First-principles data

Formula & Space group & Functional & Unit cell volume (3 atoms) [Å³] \\
\hline
trigonal AuCuZn & P3m1, #156 & r²SCAN & 42.75 \\